Computed values

[r2SCAN0] RbLiCl2 (Cmcm): net magnetic moment = 0.0 μB/atom
[r2SCAN+D4] Bi2Se2S (#62): net magnetic moment = 0.0 μB/atom
[r2SCAN+rVV10] TiB2O5 (#38): net magnetic moment = 0.0 μB/atom
[r2SCAN meta-GGA] KCuMnTe2 (#119): net magnetic moment = 0.0 μB/atom
[r2SCAN+rVV10] In3AsTe2I2 (#156): net magnetic moment = 0.0 μB/atom
[r2SCAN meta-GGA] Ta3RhC2 (#194): net magnetic moment = 0.0 μB/atom
[optB86b-vdW] tetragonal cesium perrhenate (#141): net magnetic moment = 0.0 μB/atom
[r2SCAN+U] iron(II,III) oxide (Fe3O4) (#10): net magnetic moment = 0.0 μB/atom; vs measured: Fe3O4 (inverse spinel, Fd-3m): saturation moment per atom 0.586 μB (low temperature)
[r2SCAN+D4] C3S2BrCl3 (#11): net magnetic moment = 0.0 μB/atom
[r2SCAN+rVV10] Li3NbS4 (P-43m): net magnetic moment = 0.0 μB/atom
[r2SCAN meta-GGA] MgSb2As2 (#14): net magnetic moment = 0.0 μB/atom
[r2SCAN meta-GGA] WReB4 (#51): net magnetic moment = 0.0 μB/atom